{"formula": "orthorhombic Sb₄O₁₀SH₂", "sg": "Pca2₁, orthorhombic", "case": "N_O, 4a (0.12, 0.49, 0.59)", "xc": "HSE06 hybrid DFT", "donor level (+1/0) above Ev [eV]": 0.59, "donor level (+1/0) below Ec [eV]": 4.06, "acceptor level (0/-1) above Ev [eV]": 0.84, "acceptor level (0/-1) below Ec [eV]": 3.81}
{"formula": "Cs2HgUCl6", "sg": "P21/m", "xc": "r2SCAN+rVV10", "mean Cs Bader volume [Å^3]": 38.7, "mean Hg Bader volume [Å^3]": 43.8, "mean U Bader volume [Å^3]": 18.7, "mean Cl Bader volume [Å^3]": 33.0}
{"formula": "tetragonal GaCo₂Y₃", "sg": "P4/mmm, tetragonal", "xc": "r2SCAN with spin–orbit coupling", "local orbital moment on Co for spin quantisation along the c axis [Bohr magnetons]": 0.054, "orbital moment μL of Co for spins parallel to the a axis [Bohr magnetons]": 0.057}
{"formula": "orthorhombic VLiCs₂O₄", "sg": "Cmc2₁, orthorhombic", "case": "(110) slab, outermost layer Cs, subsurface O and O, from the bulk band edges", "xc": "HSE06 hybrid DFT", "CBM depth below vacuum [eV]": 0.1}
{"formula": "Ba2CuSi2O7", "sg": "C2/c", "xc": "r2SCAN meta-GGA", "electron m* (∥ a) [m₀]": 8.9, "effective mass of electrons along the crystallographic b axis [m₀]": 46}
{"formula": "Hf3Nb2B6", "sg": "Cmmm", "xc": "r2SCAN meta-GGA", "DOS at EF with SOC [per eV per atom]": 0.28, "cohesion energy calculated with SO coupling [eV/atom]": 7.07}
{"formula": "monoclinic C₁₃H₁₁Cl₂N₃O₃", "sg": "P2₁, monoclinic", "xc": "r2SCAN with spin–orbit coupling", "VB spin splitting [meV]": 0.00, "magnitude of the conduction-band spin splitting [meV]": 0.00}
{"formula": "K3Pb2USe6", "sg": "C2/m", "xc": "r2SCAN+rVV10", "ΔE to next VB (same spin) [eV]": 0.04}